First-principles data

Compound, Space group, Case, Functional, Remark, Result
wurtzite gallium phosphide, -, Ga_P center, r2SCAN with HSE06 band edges, -, transition level above valence band (+1/0) 0.32 eV; transition level below conduction band (+1/0) 1.85 eV; transition level above valence band (0/-1) 0.70 eV; transition level below conduction band (0/-1) 1.46 eV; transition level above valence band (-1/-2) 1.19 eV; transition level below conduction band (-1/-2) 0.97 eV
α-quartz silica, P3₂21, Al_Si–Cuᵢ center, r²SCAN, -, transition level above valence band (+1/0) 1.80 eV
Sr3InRhO6, R-3c, Fe on Rh's site, HSE06, -, transition level above valence band (+1/0) 0.05 eV; transition level below conduction band (+1/0) 3.26 eV
Ba₂NdSbO₆, R3̄, vanadium substituting for Sb, HSE06, 4f levels left out, transition level above valence band (-2/-4) 4.68 eV; transition level below conduction band (-2/-4) 1.05 eV
YPSe₃S, P1̄, F_S center, DD-RSH-CAM, -, transition level above valence band (+1/0) 1.00 eV; transition level below conduction band (+1/0) 1.59 eV; transition level above valence band (0/-1) 1.41 eV; transition level below conduction band (0/-1) 1.19 eV
ordered ZnGe₀.₅Si₀.₅N₂, P2₁, Vac_Si center, HSE06, further charges may be stable, transition level above valence band (-3/-4) 3.52 eV
Sr₃TeS₂, Immm, Vac_S center, HSE06, further charges may be stable, transition level above valence band (+2/+1) 1.15 eV; transition level below conduction band (+2/+1) 1.49 eV; transition level above valence band (+1/0) 2.23 eV; transition level below conduction band (+1/0) 0.42 eV
a-Si₄₀N₄₀O₂₀, -, "N_O center, mean over sites", r²SCAN, the same calculation in HSE06 failed its lab check in oxides; a learned potential made the glass, transition level above valence band (+1/0) -0.06 eV; transition level above valence band (0/-1) 0.86 eV
magnesium oxide, Fm3̄m, Al_Mg–Hᵢ center, HSE06, -, transition level above valence band (+2/0) 4.33 eV; transition level below conduction band (+2/0) 2.21 eV
2H-tungsten diselenide, P6₃/mmc, Vac_W–Vac_W center, r²SCAN, the host may rearrange around v_W–v_W(-1), transition level above valence band (0/-1) 0.35 eV; transition level above valence band (-1/-2) 0.78 eV
CaF2, Fm-3m, La on Ca's site next to O on F's site, HSE06, -, transition level above valence band (+1/0) 3.00 eV; transition level below conduction band (+1/0) 6.45 eV
amorphous La2Si2O7, -, "P on La's site, mean over sites", r²SCAN, the same calculation in HSE06 failed its lab check; a learned potential made the glass, transition level above valence band (+2/+1) 3.39 eV; transition level above valence band (+1/0) 1.30 eV; transition level above valence band (0/-1) 3.84 eV; transition level above valence band (+2/0) 2.34 eV